Task: estimate the r2SCAN+rVV10 result for SrAg2GeSe4 (I222, #23).
Answer: total magnetic moment per formula unit 0.00 μB

Task: estimate the r2SCAN+rVV10 result for ZrCl (zirconium(I) chloride) (P-3m1, #164) (remark: the magnetic order is undecided).
Answer: M_tot 0.1 μB per formula unit

Q: What does r2SCAN+U give for Cu11Mn13O32 (C2/m, #12)?
A: The total magnetic moment per formula unit is 38.00 μB.

Q: What does r²SCAN give for Cd2OS (I-42d)?
A: The total magnetic moment is 0.00 μB/formula unit.

Q: What does HSE give for Ag5Hg2In5(SO4)12 (P2)?
A: The net magnetic moment is 0.00 μB per formula unit.

Q: What does r²SCAN give for Li2Cd5 (C2/c, #15)?
A: The total spin moment is 0.00 μB per formula unit.

Q: What does r2SCAN+rVV10 give for Sc2GeTe4 (I-42d)?
A: The total spin moment is 0.00 μB per formula unit.

Q: What does r2SCAN+SOC give for Sr3NiSb2O9 (P-3m1, #164) (remark: another spin order may be lower)?
A: The total spin moment per formula unit is 2.00 μB.